DFT results

According to DFT (PBEsol), TiSiO4 (Pmmm, orthorhombic) (-3% biaxial strain in the (001) plane) (remark: doubtful) has a lowest Γ-point phonon frequency excluding acoustic modes (imaginary reported as negative) of -54.86 1/cm, a mean electronic dielectric constant ε∞ of 5.750 and a n_avg (long-wavelength limit, mean over directions) of 2.398.
At the r2SCAN meta-GGA level, LaNiRuGe2 (I-4m2, tetragonal) shows a lowest Γ-point phonon frequency excluding acoustic modes (imaginary reported as negative) of 119.8 1/cm, an e-ph resistivity at room temperature (I ∥ ab) of 31.99 micro-ohm cm, a phonon contribution to the c-axis resistivity at room temperature of 13.93 micro-ohm cm, an electron-phonon coupling parameter of 0.289 and an electronic mean free path at room temperature of 7.611 nm.